Formula & Space group & Functional & Remark & Result \\
\hline
rhombohedral Ag$_{3}$SeO$_{3}$F$_{3}$ & #146 & r²SCAN + SOC & The undoped crystal's own electrons and holes change the coefficient by 10 μV/K or more up to 10²¹ per cm³ at 300 K, up to 10²¹ at 600 K and up to 10²¹ at 900 K, and the second set's often at heavier doping and lower temperature too. Those values, of which some even have their sign reversed, hang on the overlap, and on giving electrons and holes the same relaxation time. r2SCAN can close a real gap. HSE06 gives these bands a gap of 0.95 eV; The holes are so heavy that they may hop rather than move in bands, which the calculation assumes & undoped Seebeck coefficient with scattering by density of states (300 K) -51 μV/K; undoped Seebeck coefficient with scattering by density of states (600 K) -48 μV/K; undoped Seebeck coefficient with scattering by density of states (900 K) -47 μV/K \\
Sr2SnBiP & P21/m & r²SCAN + SOC & The undoped crystal's own electrons and holes change the coefficient by 10 μV/K or more up to 10¹⁹ per cm³ at 600 K and up to 10²⁰ at 900 K, and the second set's often at heavier doping and lower temperature too. Those values, of which some even have their sign reversed, hang on the gap, and on giving electrons and holes the same relaxation time. r2SCAN usually makes a gap too narrow. HSE06 gives these bands a gap of 0.40 eV & undoped Seebeck coefficient with scattering by density of states (300 K) -519 μV/K; undoped Seebeck coefficient with scattering by density of states (600 K) -301 μV/K; undoped Seebeck coefficient with scattering by density of states (900 K) -217 μV/K \\
CuNbN2 & R-3m & HSE06 + SOC & - & undoped Seebeck coefficient with scattering by density of states (600 K) 690 μV/K; undoped Seebeck coefficient with scattering by density of states (900 K) 383 μV/K \\
cubic Rh$_{3}$YC & #221 & HSE06 + SOC & - & undoped Seebeck coefficient with scattering by density of states (300 K) 16 μV/K; undoped Seebeck coefficient with scattering by density of states (600 K) 70 μV/K; undoped Seebeck coefficient with scattering by density of states (900 K) 75 μV/K \\
rhombohedral PbSb$_{2}$Te$_{4}$ & #166 & HSE06 + SOC & - & undoped Seebeck coefficient with scattering by density of states (300 K) -39 μV/K; undoped Seebeck coefficient with scattering by density of states (600 K) -58 μV/K; undoped Seebeck coefficient with scattering by density of states (900 K) -57 μV/K \\
monoclinic BiTeSe & #12 & r²SCAN + SOC & The undoped crystal's own electrons and holes change the coefficient by 10 μV/K or more up to 10¹⁹ per cm³ at 600 K and up to 10²⁰ at 900 K, and the second set's often at heavier doping and lower temperature too. Those values hang on the gap, and on giving electrons and holes the same relaxation time. r2SCAN usually makes a gap too narrow. HSE06 gives these bands a gap of 0.33 eV & undoped Seebeck coefficient with scattering by density of states (300 K) 144 μV/K; undoped Seebeck coefficient with scattering by density of states (600 K) 57 μV/K; undoped Seebeck coefficient with scattering by density of states (900 K) 16 μV/K \\
monoclinic ScCuTe$_{2}$ & #12 & r²SCAN + SOC & The undoped crystal's own electrons and holes change the coefficient by 10 μV/K or more up to 10¹⁸ per cm³ at 300 K, up to 10¹⁹ at 600 K and up to 10²⁰ at 900 K, and the second set's often at heavier doping and lower temperature too. Those values hang on the gap, and on giving electrons and holes the same relaxation time. r2SCAN usually makes a gap too narrow. HSE06 gives these bands a gap of 0.48 eV & undoped Seebeck coefficient with scattering by density of states (300 K) 203 μV/K; undoped Seebeck coefficient with scattering by density of states (600 K) 141 μV/K; undoped Seebeck coefficient with scattering by density of states (900 K) 124 μV/K \\
TlBa2SbO6 & Fm-3m & HSE06 + SOC & - & undoped Seebeck coefficient with scattering by density of states (900 K) -530 μV/K \\
triclinic Tl$_{2}$SiSe$_{3}$ & #2 & r²SCAN + SOC & - & undoped Seebeck coefficient with scattering by density of states (900 K) -36 μV/K \\
hexagonal CuScGe & #189 & HSE06 + SOC & - & undoped Seebeck coefficient with scattering by density of states (300 K) -12 μV/K; undoped Seebeck coefficient with scattering by density of states (600 K) -14 μV/K; undoped Seebeck coefficient with scattering by density of states (900 K) -9 μV/K \\
hexagonal CuScSi & #189 & r²SCAN + SOC & The undoped crystal's own electrons and holes change the coefficient by 10 μV/K or more up to 10²¹ per cm³ at 300 K, up to 10²¹ at 600 K and up to 10²¹ at 900 K, and the second set's often at heavier doping and lower temperature too. Those values, of which some even have their sign reversed, hang on the overlap, and on giving electrons and holes the same relaxation time. r2SCAN can close a real gap. HSE06 gives these bands no gap & undoped Seebeck coefficient with scattering by density of states (300 K) -10 μV/K; undoped Seebeck coefficient with scattering by density of states (600 K) -14 μV/K; undoped Seebeck coefficient with scattering by density of states (900 K) -13 μV/K \\
orthorhombic Cu$_{2}$GeSe$_{3}$ & - & r²SCAN + SOC & The undoped crystal's own electrons and holes change the coefficient by 10 μV/K or more up to 10²¹ per cm³ at 300 K, up to 10²¹ at 600 K and up to 10²¹ at 900 K, and the second set's often at heavier doping and lower temperature too. Those values, of which some even have their sign reversed, hang on the overlap, and on giving electrons and holes the same relaxation time. r2SCAN can close a real gap & undoped Seebeck coefficient with scattering by density of states (300 K) -21 μV/K; undoped Seebeck coefficient with scattering by density of states (600 K) -37 μV/K; undoped Seebeck coefficient with scattering by density of states (900 K) -44 μV/K \\
Th3P4-type Hf$_{3}$N$_{4}$ & - & r²SCAN + SOC & - & undoped Seebeck coefficient with scattering by density of states (600 K) -773 μV/K; undoped Seebeck coefficient with scattering by density of states (900 K) -557 μV/K \\
tetragonal Ru$_{2}$CaAs$_{2}$ & #139 & r²SCAN + SOC & The undoped crystal's own electrons and holes change the coefficient by 10 μV/K or more up to 10²¹ per cm³ at 300 K, up to 10²¹ at 600 K and up to 10²¹ at 900 K, and the second set's often at heavier doping and lower temperature too. Those values, of which some even have their sign reversed, hang on the overlap, and on giving electrons and holes the same relaxation time. r2SCAN can close a real gap. HSE06 gives these bands no gap & undoped Seebeck coefficient with scattering by density of states (300 K) -3 μV/K; undoped Seebeck coefficient with scattering by density of states (600 K) -5 μV/K; undoped Seebeck coefficient with scattering by density of states (900 K) -9 μV/K \\
MgCu4Sn & F-43m & HSE06 + SOC & - & undoped Seebeck coefficient with scattering by density of states (300 K) -3 μV/K; undoped Seebeck coefficient with scattering by density of states (600 K) -8 μV/K; undoped Seebeck coefficient with scattering by density of states (900 K) -13 μV/K \\
orthorhombic YSeS & #71 & r²SCAN + SOC & The undoped crystal's own electrons and holes change the coefficient by 10 μV/K or more up to 10¹⁸ per cm³ at 600 K and up to 10²⁰ at 900 K, and the second set's often at heavier doping and lower temperature too. Those values, of which some even have their sign reversed, hang on the gap, and on giving electrons and holes the same relaxation time. r2SCAN usually makes a gap too narrow. HSE06 gives these bands a gap of 1.24 eV & undoped Seebeck coefficient with scattering by density of states (600 K) -519 μV/K; undoped Seebeck coefficient with scattering by density of states (900 K) -431 μV/K \\
rhombohedral Sn$_{3}$GeTe$_{4}$ & #160 & HSE06 + SOC & - & undoped Seebeck coefficient with scattering by density of states (300 K) 73 μV/K; undoped Seebeck coefficient with scattering by density of states (600 K) 102 μV/K; undoped Seebeck coefficient with scattering by density of states (900 K) 85 μV/K \\
Li3PrSb2 & P-3m1 & r²SCAN + SOC & The undoped crystal's own electrons and holes change the coefficient by 10 μV/K or more up to 10¹⁹ per cm³ at 300 K, up to 10²⁰ at 600 K and up to 10²⁰ at 900 K, and the second set's often at heavier doping and lower temperature too. Those values, of which some even have their sign reversed, hang on the overlap, and on giving electrons and holes the same relaxation time. r2SCAN can close a real gap. In the DFT code and without spin-orbit coupling, HSE06 gives these bands a gap of 0.07 eV & undoped Seebeck coefficient with scattering by density of states (300 K) 32 μV/K; undoped Seebeck coefficient with scattering by density of states (600 K) 33 μV/K; undoped Seebeck coefficient with scattering by density of states (900 K) 34 μV/K \\
α-TiNBr & Pmmn & HSE06 + SOC & - & undoped Seebeck coefficient with scattering by density of states (900 K) 43 μV/K \\
orthorhombic CoSb$_{2}$ & - & HSE06 + SOC & - & undoped Seebeck coefficient with scattering by density of states (300 K) -15 μV/K; undoped Seebeck coefficient with scattering by density of states (600 K) -23 μV/K; undoped Seebeck coefficient with scattering by density of states (900 K) -26 μV/K \\
orthorhombic FeP$_{4}$ & #20 & r²SCAN + SOC & The undoped crystal's own electrons and holes change the coefficient by 10 μV/K or more up to 10¹⁸ per cm³ at 900 K, and the second set's often at heavier doping and lower temperature too. Those values hang on the gap, and on giving electrons and holes the same relaxation time. r2SCAN usually makes a gap too narrow. HSE06 gives these bands a gap of 1.81 eV & undoped Seebeck coefficient with scattering by density of states (600 K) -235 μV/K; undoped Seebeck coefficient with scattering by density of states (900 K) -106 μV/K \\
tetragonal Ca$_{4}$SbAsO & #107 & HSE06 + SOC & - & undoped Seebeck coefficient with scattering by density of states (900 K) -600 μV/K \\
monoclinic Cd$_{3}$Se$_{2}$S & #9 & r²SCAN + SOC & - & undoped Seebeck coefficient with scattering by density of states (600 K) -938 μV/K; undoped Seebeck coefficient with scattering by density of states (900 K) -617 μV/K \\
rhombohedral CdHgS$_{2}$ & #160 & r²SCAN + SOC & The undoped crystal's own electrons and holes change the coefficient by 10 μV/K or more up to 10¹⁸ per cm³ at 600 K and up to 10¹⁹ at 900 K, and the second set's often at heavier doping and lower temperature too. Those values, of which some even have their sign reversed, hang on the gap, and on giving electrons and holes the same relaxation time. r2SCAN usually makes a gap too narrow. HSE06 gives these bands a gap of 1.11 eV & undoped Seebeck coefficient with scattering by density of states (300 K) -812 μV/K; undoped Seebeck coefficient with scattering by density of states (600 K) -378 μV/K; undoped Seebeck coefficient with scattering by density of states (900 K) -238 μV/K \\
Mo3Te2S4 & P3m1 & r²SCAN + SOC & The undoped crystal's own electrons and holes change the coefficient by 10 μV/K or more up to 10²⁰ per cm³ at 300 K, up to 10²¹ at 600 K and up to 10²¹ at 900 K, and the second set's often at heavier doping and lower temperature too. Those values, of which some even have their sign reversed, hang on the overlap, and on giving electrons and holes the same relaxation time. r2SCAN can close a real gap. HSE06 gives these bands no gap & undoped Seebeck coefficient with scattering by density of states (300 K) -14 μV/K; undoped Seebeck coefficient with scattering by density of states (600 K) -21 μV/K; undoped Seebeck coefficient with scattering by density of states (900 K) -28 μV/K \\
Cu2InAlSe4 & I-42m & r²SCAN + SOC & The undoped crystal's own electrons and holes change the coefficient by 10 μV/K or more up to 10¹⁹ per cm³ at 600 K and up to 10¹⁹ at 900 K, and the second set's often at heavier doping and lower temperature too. Those values, of which some even have their sign reversed, hang on the gap, and on giving electrons and holes the same relaxation time. r2SCAN usually makes a gap too narrow. HSE06 gives these bands a gap of 1.14 eV & undoped Seebeck coefficient with scattering by density of states (300 K) -661 μV/K; undoped Seebeck coefficient with scattering by density of states (600 K) -311 μV/K; undoped Seebeck coefficient with scattering by density of states (900 K) -196 μV/K \\
rhombohedral Bi$_{2}$Sr$_{3}$ & #148 & r²SCAN + SOC & The undoped crystal's own electrons and holes change the coefficient by 10 μV/K or more up to 10¹⁸ per cm³ at 300 K, up to 10¹⁹ at 600 K and up to 10¹⁹ at 900 K, and the second set's often at heavier doping and lower temperature too. Those values hang on the gap, and on giving electrons and holes the same relaxation time. r2SCAN usually makes a gap too narrow. HSE06 gives these bands a gap of 0.25 eV & undoped Seebeck coefficient with scattering by density of states (300 K) 11 μV/K; undoped Seebeck coefficient with scattering by density of states (600 K) 56 μV/K; undoped Seebeck coefficient with scattering by density of states (900 K) 85 μV/K \\
tetragonal SnHgCuAgS$_{4}$ & #82 & HSE06 + SOC & - & undoped Seebeck coefficient with scattering by density of states (600 K) -582 μV/K; undoped Seebeck coefficient with scattering by density of states (900 K) -374 μV/K \\
Cu2BeGeS4 & I-42m & HSE06 + SOC & - & undoped Seebeck coefficient with scattering by density of states (900 K) -531 μV/K \\
tetragonal AlCd$_{2}$AgO$_{4}$ & #121 & HSE06 + SOC & - & undoped Seebeck coefficient with scattering by density of states (900 K) -707 μV/K \\
trigonal WSeS & #164 & r²SCAN + SOC & The undoped crystal's own electrons and holes change the coefficient by 10 μV/K or more up to 10¹⁸ per cm³ at 900 K, and the second set's often at heavier doping and lower temperature too. Those values hang on the gap, and on giving electrons and holes the same relaxation time. r2SCAN usually makes a gap too narrow. HSE06 gives these bands a gap of 1.33 eV & undoped Seebeck coefficient with scattering by density of states (600 K) 398 μV/K; undoped Seebeck coefficient with scattering by density of states (900 K) 320 μV/K \\
In4GeSb2Te & I-42m & r²SCAN + SOC & The undoped crystal's own electrons and holes change the coefficient by 10 μV/K or more up to 10¹⁹ per cm³ at 300 K, up to 10¹⁹ at 600 K and up to 10¹⁹ at 900 K, and the second set's often at heavier doping and lower temperature too. Those values, of which some even have their sign reversed, hang on the gap, and on giving electrons and holes the same relaxation time. r2SCAN usually makes a gap too narrow. HSE06 gives these bands a gap of 0.22 eV & undoped Seebeck coefficient with scattering by density of states (300 K) -42 μV/K; undoped Seebeck coefficient with scattering by density of states (600 K) -22 μV/K; undoped Seebeck coefficient with scattering by density of states (900 K) -19 μV/K \\